{"formula": "CrPt2Cd", "sg": "P4/mmm", "xc": "PBEsol", "volume [A^3/atom]": 15.1}
{"formula": "Ra3V2Se8", "sg": "R-3m", "xc": "r2SCAN+rVV10", "volume [A^3/atom]": 30.6}
{"formula": "TiGeO4", "sg": "I-4m2", "xc": "PBEsol", "vt (polycrystal) [km s⁻¹]": 3.885, "Debye temperature (elastic) [K]": 582.8}
{"formula": "Ti5Mo3", "sg": "C2/m", "case": "wavelength: 633, thickness: 10", "xc": "r2SCAN+rVV10", "yellowness (b*)": 2, "CIE 1976 a,b chroma": 3, "fraction of incident solar radiation absorbed by a flat surface [%]": 35, "luminous transmittance in daylight (10 nm film) [%]": 23, "width of the photon-energy range with indefinite permittivity [eV]": 0.00, "polarization contrast in reflectance at 633 nm [points]": 7}
{"formula": "SrY4Si3O13", "sg": "P6_3", "xc": "r²SCAN", "ρ_calc [g/cm³]": 4.66}
{"formula": "SrPb2SnCl8", "sg": "Pmmm", "xc": "HSE06", "theoretical bandgap [eV]": 3.92}
{"formula": "WCo7", "sg": "Fm-3m", "xc": "r²SCAN", "logarithmic derivative of the magnetic moment with respect to volume": 0.91, "bulk modulus B [GPa]": 240}
{"formula": "La5Gd3O12", "sg": "P1", "xc": "r2SCAN and HSE06", "ε(0)": 16.4}
{"formula": "CdRhF6", "sg": "R-3", "xc": "PBEsol+DMFT", "maximum long-time d-shell magnetic moment in the paramagnetic phase [Bohr magnetons]": 0.916, "max. d-shell μ_inst [Bohr magnetons]": 1.348}
{"formula": "ordered Ga0.2Al0.8N", "sg": "I-4", "case": "under 5 GPa", "xc": "HSE06", "theoretical direct gap Eg,dir [eV]": 4.992}
{"formula": "IrTe2", "sg": "P-3m1", "xc": "isotropic Eliashberg theory in r2SCAN", "r2SCAN-based critical temperature within the isotropic Migdal–Eliashberg formalism [K]": 5.2}
{"formula": "Zr4AuZn", "sg": "P4/mmm", "xc": "r²SCAN", "CIELAB lightness L*": 80, "CIE a*": 0.00, "b*": -3, "C*ab": 3}
{"formula": "CsBi2Br7", "sg": "P-1", "case": "holes", "xc": "r2SCAN + SOC", "remark": "The holes are so heavy that they may hop rather than move in bands, which the calculation assumes", "Seebeck coefficient (1e+18 cm⁻³ doping, 900 K) [μV/K]": 789, "Seebeck coefficient (1e+19 cm⁻³ doping, 900 K) [μV/K]": 591, "Seebeck coefficient (1e+20 cm⁻³ doping, 900 K) [μV/K]": 392, "Seebeck coefficient (1e+21 cm⁻³ doping, 900 K) [μV/K]": 192}
{"formula": "CsHg2MnBr8", "sg": "P-1", "xc": "r2SCAN+U+rVV10", "formation energy from the elements [eV/atom]": -0.91}
{"formula": "K2TlAsCl6", "sg": "R3", "xc": "r2SCAN+rVV10", "ab-plane hole mass [m₀]": 0.36, "hole eff. mass (c direction) [m₀]": 0.43}
{"formula": "LiAgCu", "sg": "Imm2", "xc": "HSE06", "volume [A^3/atom]": 14.7}